compound  space group  case  method  remark  result
Ruddlesden-Popper Sr2HfO4  -  O vacancy (VO), Wyckoff position 4e at (0, 0, 0.16)  r2SCAN with HSE06 band edges  further charges may be stable; The perfect crystal gains by a distortion that a defect or a carrier set off in another calculation, so it is probably unstable at 0 K, and these numbers are for the undistorted form  zero-phonon transition energy for hole capture by the q = +1 defect 3.27 eV; E_rel (h⁺ capture at q = +1) 1.01 eV; ⟨ħω⟩ (h⁺ capture, initial q = +1) 46 meV; Huang–Rhys factor S (lower bound, hole capture, q = +1) 21.8; classical energy barrier for hole capture by multiphonon emission at charge +1 1.26 eV; emission peak energy for radiative hole capture in charge state +1 2.26 eV
ScAl7N8  Cm  N-on-Al antisite defect (NAl), on the 2a site, fractional coordinates 0.51, 0, 0.01  HSE06  -  zero-phonon transition energy for hole capture by the q = -1 defect 2.72 eV; E_rel (h⁺ capture at q = -1) 0.97 eV; ⟨ħω⟩ (h⁺ capture, initial q = -1) 100 meV; Huang–Rhys factor S (lower bound, hole capture, q = -1) 9.7; classical energy barrier for hole capture by multiphonon emission at charge -1 0.79 eV; emission peak energy for radiative hole capture in charge state -1 1.75 eV
chalcopyrite CuAlS2  I-42d  interstitial S (S_i)  r2SCAN with HSE06 band edges  further charges may be stable  zero-phonon transition energy for hole capture by the q = -1 defect 1.96 eV; E_rel (h⁺ capture at q = -1) 0.64 eV; emission peak energy for radiative hole capture in charge state -1 1.32 eV; free-to-bound emission linewidth at 300 K (hole capture in charge state -1) 0.44 eV
Ba2TiSnO6  Fm-3m  Ti-on-Sn antisite defect (TiSn)  r2SCAN with HSE06 band edges  further charges may be stable  zero-phonon transition energy for hole capture by the q = -1 defect 3.71 eV; E_rel (h⁺ capture at q = -1) 0.53 eV; ⟨ħω⟩ (h⁺ capture, initial q = -1) 76 meV; Huang–Rhys factor S (lower bound, hole capture, q = -1) 7.0; classical energy barrier for hole capture by multiphonon emission at charge -1 4.75 eV; emission peak energy for radiative hole capture in charge state -1 3.18 eV
CaY2O4  Cmcm  interstitial O  r2SCAN with HSE06 band edges  -  zero-phonon transition energy for hole capture by the q = -2 defect 2.56 eV; E_rel (h⁺ capture at q = -2) 1.31 eV; ⟨ħω⟩ (h⁺ capture, initial q = -2) 38 meV; Huang–Rhys factor S (lower bound, hole capture, q = -2) 34.8; classical energy barrier for hole capture by multiphonon emission at charge -2 0.30 eV; emission peak energy for radiative hole capture in charge state -2 1.25 eV
Ba3(BO3)P  P63/mmc  O-on-P antisite defect (OP)  r2SCAN with HSE06 band edges  -  zero-phonon transition energy for hole capture by the q = 0 defect 1.34 eV; E_rel (h⁺ capture at q = 0) 0.73 eV; ⟨ħω⟩ (h⁺ capture, initial q = 0) 29 meV; Huang–Rhys factor S (lower bound, hole capture, q = 0) 25.2; emission peak energy for radiative hole capture in charge state 0 0.61 eV
beta-V2O5  -  substitutional Si on the vanadium site (Si_V), Wyckoff position 2e at (0.2, 0.25, 0.4)  r2SCAN+rVV10 with HSE06 band edges  -  zero-phonon line for electron capture in charge state 0 1.90 eV; Franck–Condon shift for electron capture at charge 0 1.03 eV; average phonon energy for electron capture in charge state 0 66 meV; lower bound on the Huang–Rhys factor S for electron capture in charge state 0 15.7; classical electron capture barrier ΔEb (initial charge 0) 0.18 eV; emission peak energy for radiative electron capture in charge state 0 0.87 eV